Simulation summary

## Y2InAl [Amm2]
DFT (r2SCAN) results
magnetization M: 0.1 Bohr magnetons per atom

## O₅Sc₂Ti [P2₁/c]
DFT (r2SCAN) results
magnetization M: 0.0 Bohr magnetons per atom

## Br₃Cl₁₁Cs₂W₆ [P31c]
DFT (r2SCAN) results
magnetization M: 0.0 Bohr magnetons per atom

## Cu2Ga5O2N [R-3m]
DFT (r2SCAN) results
magnetization M: 0.0 Bohr magnetons per atom

## F₃Ir₂O₂, (001)-cut slab, film thickness ~11 Å, plane indexed on the ordered lattice, Cl replacing the outermost F atoms
hybrid DFT (HSE06) results
magnetization M: 0.1 Bohr magnetons per atom

## B₂S₃ [C2]
DFT (r2SCAN) results
magnetization M: 0.0 Bohr magnetons per atom

## Mn3Rh [Pm-3m], +2.25% biaxial strain in the (001) plane, other dimensions held
LDA (VWN) results
magnetization M: 0.0 Bohr magnetons per atom

## GeOPrZn [P4/nmm]
DFT (r2SCAN) results
remark: 4f moments left out
magnetization M: 0.0 Bohr magnetons per atom

## PdScY₂ [P4/mmm]
DFT (r2SCAN) results
magnetization M: 0.5 Bohr magnetons per atom

## Al₂CoFe [P4/mmm]
DFT (PBEsol) results
remark: doubtful
magnetization M: 0.1 Bohr magnetons per atom

## Mn₆STe₅ [R3]
DFT (PBEsol) results
magnetization M: 0.0 Bohr magnetons per atom

## CrInTe₄ [P2/m], -1.5% [010] uniaxial strain
hybrid DFT (HSE06) results
magnetization M: 0.0 Bohr magnetons per atom

## Br₂Cl₄K₂Os [C2/m]
r2SCAN+rVV10 results
magnetization M: 0.0 Bohr magnetons per atom

## FeO₆SbZn₂ [R3]
r2SCAN+U results
magnetization M: 0.0 Bohr magnetons per atom

## CaNbO₄ [P-1]
HSEsol results
magnetization M: 0.0 Bohr magnetons per atom

## DyRu2BP [Cmcm], -1.5% biaxial strain in the (001) plane
hybrid DFT (HSE06) results
magnetization M: 1.0 Bohr magnetons per atom

## NiPtRu₂ [Pmma]
DFT (r2SCAN) results
magnetization M: 0.0 Bohr magnetons per atom

## BaAg4O3 [Cmcm]
DFT (r2SCAN) results
magnetization M: 0.0 Bohr magnetons per atom

## In₅LiO₈ [F-43m]
hybrid DFT (HSE06) results
magnetization M: 0.0 Bohr magnetons per atom

## Li2WSi2O7 [P-1]
r2SCAN+U results
magnetization M: 0.0 Bohr magnetons per atom

## Ca₂CrO₆Ta [P2₁/m]
r2SCAN+U results
magnetization M: 0.0 Bohr magnetons per atom

## Fe₆GeLa₁₂ [Im-3]
DFT (r2SCAN) results
magnetization M: 0.0 Bohr magnetons per atom

## AgCl₉Ni₂Rb₃ [P-3m1]
r2SCAN+U results
magnetization M: 0.0 Bohr magnetons per atom

## Sr3Li2Fe2O5Se2 [I4/mmm]
DFT-LDA results
magnetization M: 0.5 Bohr magnetons per atom